Computed values

With DFT (r2SCAN), we obtain for Ti8Al3 (C2/m) a Ti 3d orbital occupancy per atom of 2.9, a mean energy of the filled titanium 3d states measured from the Fermi level of -1.25 eV, an Al 3p orbital occupancy per atom of 2.6 and a mean energy of the filled aluminum 3p states measured from the Fermi level of -2.50 eV. With r2SCAN+rVV10, we obtain for Ca5MgTe6 (C2/m) a Te 5s orbital occupancy per atom of 1.8, a centroid of the occupied Te 5s PDOS (E_VBM = 0) of -10.18 eV, a Te 5p orbital occupancy per atom of 5.4 and a centroid of the occupied Te 5p PDOS (E_VBM = 0) of -1.73 eV. With r2SCAN+rVV10, we obtain for C6H4Cl2N2NiS (Pmma) a H 1s orbital occupancy per atom of 0.7, a centroid of the occupied H 1s PDOS (E_VBM = 0) of -5.85 eV, a S 3p orbital occupancy per atom of 3.1, a centroid of the occupied S 3p PDOS (E_VBM = 0) of -4.77 eV, a Cl 3p orbital occupancy per atom of 5.6 and a centroid of the occupied Cl 3p PDOS (E_VBM = 0) of -2.28 eV. With r2SCAN+U, we obtain for CuPtTaO6 (P42nm) a Cu 3d orbital occupancy per atom of 9.0, a mean energy of the filled copper 3d states measured from the Fermi level of -4.50 eV, a Pt 5d orbital occupancy per atom of 7.4, a mean energy of the filled platinum 5d states measured from the Fermi level of -4.25 eV, a Ta 5d orbital occupancy per atom of 2.3 and a mean energy of the filled tantalum 5d states measured from the Fermi level of -4.60 eV. Calculations on Sc2MgCBi (P4/mmm) with DFT (r2SCAN) yield a Sc 3d orbital occupancy per atom of 1.9, a mean energy of the filled scandium 3d states measured from the Fermi level of -2.85 eV, a C 2p orbital occupancy per atom of 3.8, a mean energy of the filled carbon 2p states measured from the Fermi level of -3.12 eV, a Bi 6s orbital occupancy per atom of 1.7 and a mean energy of the filled bismuth 6s states measured from the Fermi level of -12.19 eV. With r2SCAN+rVV10, we obtain for C6H22Cl4N2Sn (P-1) a Sn 5p orbital occupancy per atom of 1.4, a centroid of the occupied Sn 5p PDOS (E_VBM = 0) of -2.80 eV, a C 2p orbital occupancy per atom of 3.3, a centroid of the occupied C 2p PDOS (E_VBM = 0) of -4.20 eV, a Cl 3p orbital occupancy per atom of 5.6 and a centroid of the occupied Cl 3p PDOS (E_VBM = 0) of -1.06 eV. With DFT (r2SCAN), we obtain for Sc3PtGe3 (C2/m) a Ge 4p orbital occupancy per atom of 3.1 and a mean energy of the filled germanium 4p states measured from the Fermi level of -3.30 eV. Calculations on MgIrCu (Imma) with DFT (r2SCAN) yield an Ir 5d orbital occupancy per atom of 8.4, a mean energy of the filled iridium 5d states measured from the Fermi level of -2.93 eV, a Cu 3d orbital occupancy per atom of 9.7 and a mean energy of the filled copper 3d states measured from the Fermi level of -3.13 eV. Calculations on ScRh6Si4 (P-6m2) with DFT (r2SCAN) yield a Sc 3d orbital occupancy per atom of 1.7, a mean energy of the filled scandium 3d states measured from the Fermi level of -2.46 eV, a Rh 4d orbital occupancy per atom of 8.4, a mean energy of the filled rhodium 4d states measured from the Fermi level of -3.09 eV, a Si 3p orbital occupancy per atom of 2.7 and a mean energy of the filled silicon 3p states measured from the Fermi level of -4.39 eV. Calculations on La8Rh5Cu (I-4) with DFT (r2SCAN) yield a La 5d orbital occupancy per atom of 2.1, a mean energy of the filled lanthanum 5d states measured from the Fermi level of -2.09 eV, a La 4f orbital occupancy per atom of 0.2, a mean energy of the filled lanthanum 4f states measured from the Fermi level of -1.99 eV, a Rh 4d orbital occupancy per atom of 8.4 and a mean energy of the filled rhodium 4d states measured from the Fermi level of -2.47 eV. With r2SCAN+U, we obtain for Cu2FeIrO4 (P-3m1) a Cu 3d orbital occupancy per atom of 9.6, a centroid of the occupied Cu 3d PDOS (E_VBM = 0) of -1.98 eV, a Fe 3d orbital occupancy per atom of 5.7, a centroid of the occupied Fe 3d PDOS (E_VBM = 0) of -7.44 eV, an Ir 5d orbital occupancy per atom of 7.2 and a centroid of the occupied Ir 5d PDOS (E_VBM = 0) of -2.33 eV. Calculations on MoCoP (P21/m) with DFT (r2SCAN) yield a Mo 4d orbital occupancy per atom of 5.5, a mean energy of the filled molybdenum 4d states measured from the Fermi level of -3.13 eV, a Co 3d orbital occupancy per atom of 7.9, a mean energy of the filled cobalt 3d states measured from the Fermi level of -2.38 eV, a P 3p orbital occupancy per atom of 3.5 and a mean energy of the filled phosphorus 3p states measured from the Fermi level of -5.81 eV. With DFT (r2SCAN), we obtain for IrInGa (P-62m) a Ga 4s orbital occupancy per atom of 1.1, a mean energy of the filled gallium 4s states measured from the Fermi level of -6.81 eV, a Ga 4p orbital occupancy per atom of 2.0 and a mean energy of the filled gallium 4p states measured from the Fermi level of -4.21 eV. Calculations on MoCrAs3 (C2/m) with DFT (r2SCAN) yield an As 4p orbital occupancy per atom of 3.4 and a mean energy of the filled arsenic 4p states measured from the Fermi level of -3.46 eV. Calculations on Gd4Zn3Si5 (Pmm2) with DFT (r2SCAN) yield a Gd 5d orbital occupancy per atom of 2.5, a mean energy of the filled gadolinium 5d states measured from the Fermi level of -2.41 eV, a Gd 4f orbital occupancy per atom of 7.0, a mean energy of the filled gadolinium 4f states measured from the Fermi level of -5.35 eV, a Zn 3d orbital occupancy per atom of 9.9 and a mean energy of the filled zinc 3d states measured from the Fermi level of -7.88 eV. Calculations on C5H6LiN3O3 (P21/c) with r2SCAN+rVV10 yield a C 2p orbital occupancy per atom of 2.3, a centroid of the occupied C 2p PDOS (E_VBM = 0) of -5.53 eV, an O 2p orbital occupancy per atom of 4.9, a centroid of the occupied O 2p PDOS (E_VBM = 0) of -3.57 eV, a N 2p orbital occupancy per atom of 3.7 and a centroid of the occupied N 2p PDOS (E_VBM = 0) of -4.36 eV. With r2SCAN+U, we obtain for Na2SrVO(PO4)2 (Pnma) a V 3d orbital occupancy per atom of 3.0, a centroid of the occupied V 3d PDOS (E_VBM = 0) of -3.07 eV, a P 3p orbital occupancy per atom of 1.0, a centroid of the occupied P 3p PDOS (E_VBM = 0) of -5.80 eV, an O 2p orbital occupancy per atom of 5.0 and a centroid of the occupied O 2p PDOS (E_VBM = 0) of -3.51 eV. With DFT (r2SCAN), we obtain for SrLaPdAg (Amm2) a La 5d orbital occupancy per atom of 2.2, a mean energy of the filled lanthanum 5d states measured from the Fermi level of -1.85 eV, a La 4f orbital occupancy per atom of 0.1, a mean energy of the filled lanthanum 4f states measured from the Fermi level of -1.93 eV, a Pd 4d orbital occupancy per atom of 9.4 and a mean energy of the filled palladium 4d states measured from the Fermi level of -3.04 eV. Calculations on CsK2AgBr4 (Cmcm) with r2SCAN+rVV10 yield a Cs 5p orbital occupancy per atom of 6.0, a centroid of the occupied Cs 5p PDOS (E_VBM = 0) of -7.01 eV, a K 3p orbital occupancy per atom of 6.0, a centroid of the occupied K 3p PDOS (E_VBM = 0) of -11.93 eV, an Ag 4d orbital occupancy per atom of 9.9 and a centroid of the occupied Ag 4d PDOS (E_VBM = 0) of -1.92 eV. Calculations on ZnGa6Sn2 (C2/m) with DFT (r2SCAN) yield a Sn 5s orbital occupancy per atom of 1.3, a mean energy of the filled tin 5s states measured from the Fermi level of -7.15 eV, a Sn 5p orbital occupancy per atom of 2.4 and a mean energy of the filled tin 5p states measured from the Fermi level of -3.46 eV. Calculations on HfZr2RhAu2Al3 (Amm2) with DFT (r2SCAN) yield an Au 5d orbital occupancy per atom of 9.4, a mean energy of the filled gold 5d states measured from the Fermi level of -5.70 eV, an Al 3p orbital occupancy per atom of 2.5 and a mean energy of the filled aluminum 3p states measured from the Fermi level of -3.11 eV. Calculations on SrPd2Al (R-3m) with DFT (r2SCAN) yield a Pd 4d orbital occupancy per atom of 9.5, a mean energy of the filled palladium 4d states measured from the Fermi level of -3.17 eV, an Al 3p orbital occupancy per atom of 2.3 and a mean energy of the filled aluminum 3p states measured from the Fermi level of -2.78 eV. With r2SCAN+rVV10, we obtain for GeAsTe2 (Pmmm) a Ge 4s orbital occupancy per atom of 1.8, a mean energy of the filled germanium 4s states measured from the Fermi level of -7.90 eV, a Ge 4p orbital occupancy per atom of 2.3, a mean energy of the filled germanium 4p states measured from the Fermi level of -4.31 eV, an As 4s orbital occupancy per atom of 1.9 and a mean energy of the filled arsenic 4s states measured from the Fermi level of -10.86 eV. Calculations on CsPb (I41/acd) with DFT (r2SCAN) yield a Cs 5p orbital occupancy per atom of 6.0, a centroid of the occupied Cs 5p PDOS (E_VBM = 0) of -10.20 eV, a Pb 6s orbital occupancy per atom of 1.7, a centroid of the occupied Pb 6s PDOS (E_VBM = 0) of -7.61 eV, a Pb 6p orbital occupancy per atom of 2.9 and a centroid of the occupied Pb 6p PDOS (E_VBM = 0) of -1.10 eV. With DFT (r2SCAN), we obtain for Sr2Rh2Cu15 (R-3m) a Rh 4d orbital occupancy per atom of 8.6, a mean energy of the filled rhodium 4d states measured from the Fermi level of -2.29 eV, a Cu 3d orbital occupancy per atom of 9.8 and a mean energy of the filled copper 3d states measured from the Fermi level of -2.98 eV. Calculations on NbPd4Ge (C2/c) with DFT (r2SCAN) yield a Ge 4p orbital occupancy per atom of 2.8 and a mean energy of the filled germanium 4p states measured from the Fermi level of -4.20 eV. Calculations on Cu6Au5Sb (Immm) with DFT (r2SCAN) yield a Cu 3d orbital occupancy per atom of 9.8, a mean energy of the filled copper 3d states measured from the Fermi level of -2.73 eV, an Au 5d orbital occupancy per atom of 9.8, a mean energy of the filled gold 5d states measured from the Fermi level of -4.85 eV, a Sb 5s orbital occupancy per atom of 1.8 and a mean energy of the filled antimony 5s states measured from the Fermi level of -9.88 eV. Calculations on NbCrMn (Imma) with DFT (r2SCAN) yield a Nb 4d orbital occupancy per atom of 4.3, a mean energy of the filled niobium 4d states measured from the Fermi level of -2.28 eV, a Cr 3d orbital occupancy per atom of 5.2, a mean energy of the filled chromium 3d states measured from the Fermi level of -2.15 eV, a Mn 3d orbital occupancy per atom of 5.7 and a mean energy of the filled manganese 3d states measured from the Fermi level of -2.52 eV. With DFT (r2SCAN), we obtain for La6AuSn2 (P-62m) a Sn 5s orbital occupancy per atom of 1.4, a mean energy of the filled tin 5s states measured from the Fermi level of -6.95 eV, a Sn 5p orbital occupancy per atom of 2.9 and a mean energy of the filled tin 5p states measured from the Fermi level of -1.63 eV. With r2SCAN+rVV10, we obtain for Tl2CeBr2Cl4 (C2/m) a Tl 6s orbital occupancy per atom of 2.0, a centroid of the occupied Tl 6s PDOS (E_VBM = 0) of -2.89 eV, a Tl 6p orbital occupancy per atom of 0.7, a Ce 5d orbital occupancy per atom of 2.0, a Ce 4f orbital occupancy per atom of 1.0 and a centroid of the occupied Ce 4f PDOS (E_VBM = 0) of -0.91 eV. Calculations on La3Al2Ge2 (Immm) with DFT (r2SCAN) yield a Ge 4s orbital occupancy per atom of 1.3, a mean energy of the filled germanium 4s states measured from the Fermi level of -8.56 eV, a Ge 4p orbital occupancy per atom of 3.0 and a mean energy of the filled germanium 4p states measured from the Fermi level of -2.28 eV. Calculations on Sr2NiAuP2 (P-6m2) with DFT (r2SCAN) yield a Ni 3d orbital occupancy per atom of 9.0, a mean energy of the filled nickel 3d states measured from the Fermi level of -1.21 eV, an Au 5d orbital occupancy per atom of 9.6, a mean energy of the filled gold 5d states measured from the Fermi level of -5.45 eV, a P 3p orbital occupancy per atom of 4.4 and a mean energy of the filled phosphorus 3p states measured from the Fermi level of -2.99 eV.